First-principles data

Calculations on ScHf2In3 (P4/mmm, no. 123) with DFT (r2SCAN) yield an electrons per atom (filled shells, In 5p) of 2.3 and a band centre from the Fermi level (filled shells, In 5p) of -2.98 eV.
With DFT (r2SCAN), we obtain for Au5Ga2Ge2 (C2/m, no. 12) an electrons per atom (filled shells, Au 5d) of 9.6, a band centre from the Fermi level (filled shells, Au 5d) of -5.12 eV, an electrons per atom (filled shells, Ga 4s) of 1.4, a band centre from the Fermi level (filled shells, Ga 4s) of -6.38 eV, an electrons per atom (filled shells, Ga 4p) of 2.1 and a band centre from the Fermi level (filled shells, Ga 4p) of -4.22 eV.
Calculations on Ce8VS17 (C2/m, no. 12) with DFT (r2SCAN) yield an electrons per atom (filled shells, Ce 5d) of 2.1, an electrons per atom (filled shells, Ce 4f) of 1.0, a band centre from the valence band top (filled shells, Ce 4f) of -1.41 eV, an electrons per atom (filled shells, V 3d) of 3.6, a band centre from the valence band top (filled shells, V 3d) of -2.09 eV and an electrons per atom (filled shells, S 3p) of 4.5.
With r²SCAN+rVV10, we obtain for Tl2TeO2F4 (C2/m, no. 12) an electrons per atom (filled shells, Te 5p) of 1.2, a band centre from the valence band top (filled shells, Te 5p) of -6.13 eV, an electrons per atom (filled shells, O 2p) of 4.9, a band centre from the valence band top (filled shells, O 2p) of -1.82 eV, an electrons per atom (filled shells, F 2p) of 5.6 and a band centre from the valence band top (filled shells, F 2p) of -4.33 eV.
With DFT (r2SCAN), we obtain for TiTa4B6 (Cmmm, no. 65) an electrons per atom (filled shells, Ti 3d) of 2.8, a band centre from the Fermi level (filled shells, Ti 3d) of -3.21 eV, an electrons per atom (filled shells, Ta 5d) of 3.9, a band centre from the Fermi level (filled shells, Ta 5d) of -3.54 eV, an electrons per atom (filled shells, B 2p) of 2.6 and a band centre from the Fermi level (filled shells, B 2p) of -5.10 eV.
Calculations on LiCoGa5 (P4/mmm, no. 123) with DFT (r2SCAN) yield an electrons per atom (filled shells, Co 3d) of 8.0, a band centre from the Fermi level (filled shells, Co 3d) of -1.74 eV, an electrons per atom (filled shells, Ga 4s) of 1.1, a band centre from the Fermi level (filled shells, Ga 4s) of -6.54 eV, an electrons per atom (filled shells, Ga 4p) of 2.1 and a band centre from the Fermi level (filled shells, Ga 4p) of -3.99 eV.
With DFT (r2SCAN), we obtain for BaNi2Zn3 (Cmcm) an electrons per atom (filled shells, Ba 5p) of 6.0, a band centre from the Fermi level (filled shells, Ba 5p) of -13.95 eV, an electrons per atom (filled shells, Ni 3d) of 9.1, a band centre from the Fermi level (filled shells, Ni 3d) of -1.64 eV, an electrons per atom (filled shells, Zn 3d) of 10 and a band centre from the Fermi level (filled shells, Zn 3d) of -7.33 eV.
With DFT (r2SCAN), we obtain for Ba3Ga4Ge4 (C2/m, no. 12) an electrons per atom (filled shells, Ba 5p) of 5.9, a band centre from the Fermi level (filled shells, Ba 5p) of -13.87 eV, an electrons per atom (filled shells, Ga 4s) of 1.3, a band centre from the Fermi level (filled shells, Ga 4s) of -6.23 eV, an electrons per atom (filled shells, Ga 4p) of 2.2 and a band centre from the Fermi level (filled shells, Ga 4p) of -3.39 eV.
Calculations on NbSi (Pnma, no. 62) with DFT (r2SCAN) yield an electrons per atom (filled shells, Nb 4d) of 4.5, a band centre from the Fermi level (filled shells, Nb 4d) of -3.02 eV, an electrons per atom (filled shells, Si 3p) of 2.7 and a band centre from the Fermi level (filled shells, Si 3p) of -4.64 eV.
Calculations on Sc2HfZn3 (P-3m1, no. 164) with DFT (r2SCAN) yield an electrons per atom (filled shells, Sc 3d) of 2.1, a band centre from the Fermi level (filled shells, Sc 3d) of -1.59 eV, an electrons per atom (filled shells, Hf 5d) of 3.7, a band centre from the Fermi level (filled shells, Hf 5d) of -1.77 eV, an electrons per atom (filled shells, Zn 3d) of 9.9 and a band centre from the Fermi level (filled shells, Zn 3d) of -7.25 eV.
Calculations on Y4MgSn4 (Pnma, no. 62) with DFT (r2SCAN) yield an electrons per atom (filled shells, Y 4d) of 2.1, a band centre from the Fermi level (filled shells, Y 4d) of -2.12 eV, an electrons per atom (filled shells, Sn 5s) of 1.4, a band centre from the Fermi level (filled shells, Sn 5s) of -7.75 eV, an electrons per atom (filled shells, Sn 5p) of 3.2 and a band centre from the Fermi level (filled shells, Sn 5p) of -2.44 eV.
Calculations on TlIF4 (C2/c) with DFT (r2SCAN) yield an electrons per atom (filled shells, F 2p) of 5.5 and a band centre from the valence band top (filled shells, F 2p) of -3.69 eV.
Calculations on V4GaC2S (P-6m2, no. 187) with DFT (r2SCAN) yield an electrons per atom (filled shells, C 2p) of 3.3, a band centre from the Fermi level (filled shells, C 2p) of -4.73 eV, an electrons per atom (filled shells, S 3p) of 4.5 and a band centre from the Fermi level (filled shells, S 3p) of -5.98 eV.
With DFT (r2SCAN), we obtain for TiMo2Ga (Ama2) an electrons per atom (filled shells, Ti 3d) of 2.9, a band centre from the Fermi level (filled shells, Ti 3d) of -1.58 eV, an electrons per atom (filled shells, Mo 4d) of 5.3, a band centre from the Fermi level (filled shells, Mo 4d) of -2.07 eV, an electrons per atom (filled shells, Ga 4s) of 1.1 and a band centre from the Fermi level (filled shells, Ga 4s) of -7.21 eV.
Calculations on GdNpSe4 (Imm2, no. 44) with r²SCAN+rVV10 yield an electrons per atom (filled shells, Se 4p) of 4.4 and a band centre from the Fermi level (filled shells, Se 4p) of -2.61 eV.
Calculations on FrAgO (I4/mmm) with r²SCAN+rVV10 yield an electrons per atom (filled shells, Ag 4d) of 9.7, a band centre from the valence band top (filled shells, Ag 4d) of -3.50 eV, an electrons per atom (filled shells, O 2p) of 5.2 and a band centre from the valence band top (filled shells, O 2p) of -2.15 eV.
Calculations on ytterbium(II) iodide (P-3m1, no. 164) with r²SCAN+rVV10 yield an electrons per atom (filled shells, Yb 5d) of 1.5, an electrons per atom (filled shells, Yb 4f) of 13.9, a band centre from the valence band top (filled shells, Yb 4f) of -0.10 eV, an electrons per atom (filled shells, I 5p) of 5.2 and a band centre from the valence band top (filled shells, I 5p) of -4.45 eV.
With DFT (r2SCAN), we obtain for Ho2Co2Al (Immm, no. 71) an electrons per atom (filled shells, Ho 5d) of 2.2, a band centre from the Fermi level (filled shells, Ho 5d) of -2.17 eV, an electrons per atom (filled shells, Co 3d) of 7.9, a band centre from the Fermi level (filled shells, Co 3d) of -1.91 eV, an electrons per atom (filled shells, Al 3p) of 2.4 and a band centre from the Fermi level (filled shells, Al 3p) of -2.57 eV.
With DFT (r2SCAN), we obtain for Ac2BiIrO8 (P-1, no. 2) an electrons per atom (filled shells, Ac 5f) of 0.4, a band centre from the valence band top (filled shells, Ac 5f) of -2.57 eV, an electrons per atom (filled shells, Ir 5d) of 6.2, a band centre from the valence band top (filled shells, Ir 5d) of -4.26 eV, an electrons per atom (filled shells, O 2p) of 4.8 and a band centre from the valence band top (filled shells, O 2p) of -2.72 eV.
Calculations on Zr2Ir5Sn (Pbam, no. 55) with DFT (r2SCAN) yield an electrons per atom (filled shells, Sn 5p) of 2.8 and a band centre from the Fermi level (filled shells, Sn 5p) of -4.44 eV.
Calculations on ThCu2P2 (P-3m1, no. 164) with DFT (r2SCAN) yield an electrons per atom (filled shells, Th 6d) of 2.7, an electrons per atom (filled shells, Th 5f) of 0.6, a band centre from the valence band top (filled shells, Th 5f) of -2.02 eV, an electrons per atom (filled shells, Cu 3d) of 9.7, a band centre from the valence band top (filled shells, Cu 3d) of -3.16 eV and an electrons per atom (filled shells, P 3p) of 4.0.
Calculations on Rb4PbP2Se8 (Ibam, no. 72) with r²SCAN+rVV10 yield an electrons per atom (filled shells, Rb 4p) of 6.0, a band centre from the valence band top (filled shells, Rb 4p) of -10.59 eV, an electrons per atom (filled shells, Pb 6s) of 2.0, a band centre from the valence band top (filled shells, Pb 6s) of -6.96 eV, an electrons per atom (filled shells, Pb 6p) of 1.5 and an electrons per atom (filled shells, P 3p) of 3.0.
Calculations on La4ReBr5 (C2/m) with r²SCAN+rVV10 yield an electrons per atom (filled shells, La 5d) of 1.9, a band centre from the Fermi level (filled shells, La 5d) of -2.84 eV, an electrons per atom (filled shells, La 4f) of 0.2, a band centre from the Fermi level (filled shells, La 4f) of -2.08 eV, an electrons per atom (filled shells, Re 5d) of 6.1 and a band centre from the Fermi level (filled shells, Re 5d) of -1.69 eV.
With DFT (r2SCAN), we obtain for CeNi9Si4 (I4/mcm, no. 140) an electrons per atom (filled shells, Si 3p) of 3.0 and a band centre from the Fermi level (filled shells, Si 3p) of -4.57 eV.
Calculations on Ba3BiTe2O9 (P-3m1) with DFT (r2SCAN) yield an electrons per atom (filled shells, Te 5s) of 1.4, a band centre from the Fermi level (filled shells, Te 5s) of -9.47 eV, an electrons per atom (filled shells, Te 5p) of 1.6, a band centre from the Fermi level (filled shells, Te 5p) of -6.85 eV, an electrons per atom (filled shells, O 2p) of 5.0 and a band centre from the Fermi level (filled shells, O 2p) of -4.37 eV.
Calculations on MnInZrSe3 (Cmcm, no. 63) with DFT (r2SCAN) yield an electrons per atom (filled shells, Se 4p) of 4.6 and a band centre from the Fermi level (filled shells, Se 4p) of -3.90 eV.
Calculations on La4Rh2Cu (Cm, no. 8) with DFT (r2SCAN) yield an electrons per atom (filled shells, Cu 3d) of 9.7 and a band centre from the Fermi level (filled shells, Cu 3d) of -3.26 eV.
With DFT (r2SCAN), we obtain for Sc4Cr2In3C3 (C2/c, no. 15) an electrons per atom (filled shells, Sc 3d) of 1.8, an electrons per atom (filled shells, Cr 3d) of 4.9, a band centre from the Fermi level (filled shells, Cr 3d) of -2.01 eV, an electrons per atom (filled shells, In 5s) of 1.2, a band centre from the Fermi level (filled shells, In 5s) of -5.28 eV and an electrons per atom (filled shells, In 5p) of 2.2.
Calculations on Pd2GeO6 (Pnnm) with DFT (r2SCAN) yield an electrons per atom (filled shells, Pd 4d) of 7.9, a band centre from the valence band top (filled shells, Pd 4d) of -4.08 eV, an electrons per atom (filled shells, Ge 4s) of 0.6, a band centre from the valence band top (filled shells, Ge 4s) of -7.86 eV, an electrons per atom (filled shells, Ge 4p) of 0.9 and a band centre from the valence band top (filled shells, Ge 4p) of -5.33 eV.
With r²SCAN+rVV10, we obtain for PtRhTe3 (R-3m, no. 166) an electrons per atom (filled shells, Te 5p) of 4.0 and a band centre from the Fermi level (filled shells, Te 5p) of -3.37 eV.
Calculations on Y5Al2Ge (I4/mcm, no. 140) with DFT (r2SCAN) yield an electrons per atom (filled shells, Ge 4p) of 3.3 and a band centre from the Fermi level (filled shells, Ge 4p) of -2.13 eV.
With DFT (r2SCAN), we obtain for Y2Pd4InSn3 (P-4m2) an electrons per atom (filled shells, Y 4d) of 1.9, a band centre from the Fermi level (filled shells, Y 4d) of -2.05 eV, an electrons per atom (filled shells, Pd 4d) of 9.3, a band centre from the Fermi level (filled shells, Pd 4d) of -3.41 eV, an electrons per atom (filled shells, In 5s) of 1.1 and a band centre from the Fermi level (filled shells, In 5s) of -6.10 eV.